| compound | symmetry | theory | remark | result |
|---|---|---|---|---|
| zvyagintsevite (Pd3Pb) | - | LDA | - | unit cell volume (4 atoms) 63.96 Å³; volume per atom 15.99 Å³ |
| PbLu4Se3 | #139 | r2SCAN+rVV10 | - | unit cell volume (16 atoms) 379.4 Å³ |
| normal spinel magnesium orthotitanate | - | GGA-PBEsol | - | unit cell volume 588.4 Å³; number of formula units Z 8; volume per atom 10.51 Å³ |
| Th2IrH3O2 | #71 | r2SCAN+rVV10 | - | unit cell volume (16 atoms) 196.3 Å³ |
| Ga6PSb5 | C2 | GGA-PBEsol | - | unit cell volume (24 atoms) 645.9 Å³; volume per atom 26.91 Å³ |
| MoAl12 | Im-3 | SevenNet-0 (machine-learned potential) | - | unit cell volume 435.9 Å³; number of formula units Z 2 |
| LiTc2Rh3 | #187 | r²SCAN | - | unit cell volume 82.56 Å³; number of atoms in the cell 6 |
| Li4MnFe3O8 | C2/m | r2SCAN+U | - | unit cell volume (32 atoms) 292.5 Å³ |
| In3Ga4AlP8 | #6 | r²SCAN | - | unit cell volume 356.1 Å³; number of formula units Z 1; volume per atom 22.26 Å³ |
| AgCuAl2Te4 | I-42m | r2SCAN+rVV10 | - | unit cell volume 456.7 Å³; number of formula units Z 2 |
| NbV4Co | #216 | GAM | doubtful | unit cell volume 344.9 Å³; number of formula units Z 4; volume per atom 14.37 Å³ |
| Zr4N4BrClI2 | #40 | r2SCAN+D3(BJ) | - | unit cell volume 1096 Å³; number of atoms in the cell 48 |
| LiPm2FeO6 | R-3 | r2SCAN+U | - | unit cell volume (hexagonal axes, Z = 3) 324.0 Å³ |
| Mg2Zn3S2Te3 | R3m | HSE | - | unit cell volume (hexagonal axes) 801.9 Å³; number of atoms in the cell 30; volume per atom 26.73 Å³ |
| CdZn2Te3 | Cc | GGA-PBEsol | - | unit cell volume 715.9 Å³; number of atoms in the cell 24 |
| NiV2O5 | #63 | r2SCAN+U | - | unit cell volume 397.1 Å³; number of formula units Z 4 |